Simulation summary

[r2SCAN] Y2PtSi2 (C2/m, #12): nearest neighbours (Pt–Si) = 2.47 Å, nearest neighbours (Si–Si) = 2.47 Å, nearest neighbours (Y–Si) = 2.98 Å
[PBEsol+DMFT] perovskite SrFeO3: largest lasting moment of a d shell in the paramagnet = 3.706 μB, largest instantaneous moment of a d shell = 3.872 μB
[r²SCAN+rVV10] Ta3Br7 (Cmce, #64): electron mass (along a) = 6.4 m_e, electron mass (along b) = 7.4 m_e, electron mass (along c) = 8.8 m_e
[r2SCAN] RhRuTe4 (P21/c): field gradient Vzz (Rh) = -3.48 ×10²¹ V/m², field gradient's asymmetry (Rh) = 0.32, field gradient Vzz (Ru) = -5.06 ×10²¹ V/m², field gradient's asymmetry (Ru) = 0.23, quadrupole coupling size (Ru) = 56.3 MHz, highest NQR line (Ru) = 16.7 MHz
[r²SCAN+rVV10] InGaO3(10-10) (P63/mmc) grown on AgScSe2(10-10) (P-3m1): work of separation = 1.12 J/m², shortest distance across = 1.99 Å, interface dipole = -0.55 eV
[r²SCAN+U] CoCO3 (Pnma, #62): rms displacement at 298 K (Co, a) = 0.081 Å, rms displacement at 298 K (Co, b) = 0.071 Å, rms displacement at 298 K (Co, c) = 0.079 Å, rms displacement at 298 K (C, a) = 0.078 Å, rms displacement at 298 K (C, b) = 0.070 Å, rms displacement at 298 K (C, c) = 0.073 Å
[r²SCAN+rVV10 with HSE06 band edges] AgInSe2(110) (I-42d) contacted by Zr(0001) (P63/mmc) (remark: this method failed a lab check: a barrier's change between two metals on one substrate): electron barrier = -0.309 eV, hole barrier = 1.19 eV
[r²SCAN+U] KNiInF6 (P-31c, #163): energy above hull = 28 meV/atom, density = 3.71 g/cm³
[r²SCAN+rVV10] Mo(100) (Im-3m) grown on CrO2(100) (P42/mnm): work of separation = 3.75 J/m², shortest distance across = 1.88 Å, contact potential = -2.39 eV
[r²SCAN+rVV10] Ba3EuI8 (I4/mmm, #139): quadrupole coupling size (I) = 56.3 MHz, highest NQR line (I) = 16.8 MHz
[MACE-MPA-0+D3(BJ) (machine-learned potential)] Cd5Zn2STe6 (P1, #1), Va_Cd^{0} center (site 4 of 5), 28-atom simulation cell, with respect to the elemental phases: formation energy = 1.68 eV
[HSE06] AcRhBr (R-3m, #166): theoretical band gap = 0.00 eV
[r2SCAN] SrIr2As2 (P3221, #154): formation energy = -0.72 eV per atom
[r2SCAN] CeHf3O8 (P1, #1) (remark: signs depend on the cell's orientation): ions' part of the Pockels coefficient (r32) = -5.58 pm/V, ions' part of the Pockels coefficient (r22) = 4.00 pm/V, ions' part of the Pockels coefficient (r12) = -3.00 pm/V, ions' part of the Pockels coefficient (r11) = -1.95 pm/V, ions' part of the Pockels coefficient (r33) = 2.39 pm/V, ions' part of the Pockels coefficient (r43) = -1.52 pm/V
[r²SCAN + SOC] V4FeGe3 (I4/mcm, #140): spin magnetisation = 0.30 T
[r2SCAN] (111)-oriented half-Heusler NiZnSb surface, Zn termination above Ni: work function = 4.06 eV
[PBEsol] Mo2V2C3 (R3m, #160): volume = 10.3 Å³ per atom
[r2SCAN] Gd2PtAl6Si4 (R-3m, #166): log moment slope with log volume = 0.04, hydrostatic bulk modulus = 90.8 GPa
[r²SCAN+rVV10] NbPCl10 (P-1): elastic constant (C11) = 20.5 GPa, elastic constant (C12) = 6.5 GPa, elastic constant (C13) = 7.5 GPa, elastic constant (C22) = 21.5 GPa, elastic constant (C23) = 8.7 GPa, elastic constant (C33) = 23.3 GPa
[r²SCAN+DMFT at 600 K, paramagnetic] RuReO4 (P21), double counting: following, bands: r2scan, kelvin: 600: paramagnet's gap by DMFT = 0.0 eV, mass enhancement by DMFT = 1.02, electronic heat capacity coefficient γ by DMFT, per formula unit = 6.6 mJ/(mol K²), paramagnet's largest lasting local moment along one axis by DMFT = 0.05 μB, largest instantaneous local moment along one axis by DMFT = 1.26 μB
[r²SCAN+rVV10 with HSE06 band edges] InN(11-20) (P63mc)/CoCr2O4(100) (Fd-3m) stack: valence offset (film less substrate) = 0.13 eV, conduction offset (film less substrate) = -3.04 eV
[r2SCAN] TaNiRuCu (Pmmm, #47): states at Fermi level with spin-orbit coupling = 0.18 per eV per atom, cohesive energy with spin-orbit coupling = 5.75 eV/atom
[HSE06] CoNi2Cu (R3m, #160): theoretical band gap = 0.00 eV
[r2SCAN] NaTc3As2 (P6/mmm): volume = 17.7 Å³ per atom